DFT results

When InB7N8 (P-6m2) is calculated with PBE+D3(BJ), the unit-cell volume is 172.1 Å³ and the number of atoms in the cell is 16.

When Au6STeCl2 (C2) is calculated with PBE, the unit-cell volume (20 atoms) is 478.1 Å³.

We ran r2SCAN on Cs2CaZn2Se3S (Cm) and found that its unit-cell volume (Z = 2) is 523.4 Å³.

When Ge3SnC4 (P-6m2) is calculated with rev-vdW-DF2, the unit-cell volume is 135.5 Å³ and the number of atoms in the cell is 8.